Q: What does DD-RSH-CAM give for a C(As) center in MgIn2SnAs4 (space group I-42m, tetragonal)?
A: The acceptor ionization energy (-/0) is 0.03 eV and the transition level ε(-/0) measured down from the CBM is 1.01 eV.

Q: What does r2SCAN with HSE06 band edges give for Mn on Y's site in YAlO3 (space group Pnma)?
A: The transition level ε(+/3+) measured from the VBM is 0.49 eV, the transition level ε(+/3+) measured down from the CBM is 6.87 eV, the transition level ε(0/+) measured from the VBM is 1.60 eV, the donor ionization energy (0/+) is 5.76 eV, the acceptor ionization energy (-/0) is 2.33 eV and the transition level ε(-/0) measured down from the CBM is 5.03 eV.

Task: estimate the r2SCAN with HSE06 band edges result for an Al(i) center in Sr2Al2O5 (space group Ima2, orthorhombic) (remark: further charges may be stable).
Answer: transition level ε(+/3+) measured from the VBM 3.60 eV and transition level ε(+/3+) measured down from the CBM 0.97 eV

Q: What does HSE06 give for a Sb(Sn) center in Cu2ZnSnS4 (space group I-4, tetragonal)?
A: The transition level ε(0/+) measured from the VBM is 0.65 eV, the donor ionization energy (0/+) is 0.66 eV, the acceptor ionization energy (-/0) is 1.17 eV and the transition level ε(-/0) measured down from the CBM is 0.14 eV.

Task: estimate the HSE06 result for a Sb(In) center in ordered In0.25Al0.75Sb (space group P-43m, cubic) (remark: further charges may be stable).
Answer: transition level ε(+/2+) measured from the VBM 0.58 eV, transition level ε(+/2+) measured down from the CBM 0.93 eV, transition level ε(0/+) measured from the VBM 0.95 eV and donor ionization energy (0/+) 0.56 eV

Task: estimate the r²SCAN result for Ti on Ge's site in amorphous GeO2 (mean over sites) (remark: the same calculation in HSE06 failed its lab check; a learned potential made the glass; only 2 of 6 sites gave a value).
Answer: acceptor ionization energy (-/0) 4.49 eV and transition level ε(2-/-) measured from the VBM 3.39 eV

Q: What does r2SCAN with HSE06 band edges give for a H(i) center in α-P3N5 (space group C2/c, monoclinic)?
A: The transition level ε(-/+) measured from the VBM is 2.52 eV and the transition level ε(-/+) measured down from the CBM is 2.54 eV.

Task: estimate the r2SCAN with HSE06 band edges result for a F(O) center in CuMgVO4 (space group Cmcm, orthorhombic) (site 8g at 0.25 0.02 0.25) (remark: further charges may be stable).
Answer: transition level ε(0/+) measured from the VBM 1.44 eV and donor ionization energy (0/+) 1.20 eV

Task: estimate the HSE06 result for a F(Se) center in monoclinic InSe.
Answer: transition level ε(-/+) measured from the VBM 1.33 eV and transition level ε(-/+) measured down from the CBM 0.24 eV

Task: estimate the r2SCAN+rVV10 with HSE06 band edges result for a Va(Cd) center in ordered Mg0.5Cd0.5Te (space group Pmc21, orthorhombic) (remark: further charges may be stable).
Answer: transition level ε(2-/-) measured from the VBM 1.12 eV and transition level ε(2-/-) measured down from the CBM 1.29 eV

Q: What does DD-RSH-CAM give for a Va(F) center in Ba2Mg3F10 (space group C2/m, monoclinic) (site 4i at 0.26 0 0.72)?
A: The transition level ε(0/+) measured from the VBM is 10.15 eV, the donor ionization energy (0/+) is 3.26 eV, the acceptor ionization energy (-/0) is 11.17 eV and the transition level ε(-/0) measured down from the CBM is 2.23 eV.

Task: estimate the r2SCAN with HSE06 band edges result for a Va(Ag) center in AgZn3InS5 (space group P1, triclinic) (site 1a at 0 0 0) (remark: further charges may be stable).
Answer: acceptor ionization energy (-/0) 0.27 eV and transition level ε(-/0) measured down from the CBM 2.13 eV

Task: estimate the r2SCAN with HSE06 band edges result for an O(i) center in PbB4O7 (space group Pmn21, orthorhombic).
Answer: transition level ε(+/2+) measured from the VBM 0.43 eV, transition level ε(+/2+) measured down from the CBM 5.20 eV, transition level ε(0/+) measured from the VBM 0.87 eV, donor ionization energy (0/+) 4.76 eV, transition level ε(2-/0) measured from the VBM 3.07 eV and transition level ε(2-/0) measured down from the CBM 2.56 eV

Task: estimate the HSE06 result for a Va(Al) center in CuAu-ordered CuAlS2 (remark: further charges may be stable).
Answer: transition level ε(2-/-) measured from the VBM 1.02 eV, transition level ε(2-/-) measured down from the CBM 1.74 eV, transition level ε(3-/2-) measured from the VBM 1.54 eV and transition level ε(3-/2-) measured down from the CBM 1.22 eV

Q: What does r2SCAN+rVV10 with HSE06 band edges give for a Va(O) center in C11H13ClN2O2 (space group P21, monoclinic) (site 2a at 0.41 0.95 0.15)?
A: The acceptor ionization energy (-/0) is 3.89 eV and the transition level ε(-/0) measured down from the CBM is 0.28 eV.

Q: What does r²SCAN give for a C(i) center in amorphous La–Si–O (18.2 at.% La, 18.2 at.% Si and 63.6 at.% O) (mean over sites) (remark: the same calculation in HSE06 failed its lab check; a learned potential made the glass)?
A: The transition level ε(3+/4+) measured from the VBM is 2.52 eV, the transition level ε(2+/3+) measured from the VBM is 0.52 eV, the transition level ε(+/2+) measured from the VBM is 2.82 eV, the transition level ε(0/+) measured from the VBM is 2.64 eV, the acceptor ionization energy (-/0) is 2.69 eV and the transition level ε(2-/-) measured from the VBM is 3.10 eV.